{"formula": "orthorhombic lead(II) iodide", "sg": "Cccm", "xc": "derived from a search for surface states (r2SCAN+rVV10)", "remark": "may differ on a face or cut of like energy", "surface-to-bulk band gap ratio (semilocal DFT) [%]": 100}